## SiS2OF6 [P1]
r²SCAN+rVV10 results
magnetic moment per atom: 0.00 μB/atom

## WRuO4 [Cmmm], (100) surface, 13.6 Å film
PBE results
E_vac − E_F: 5.63 eV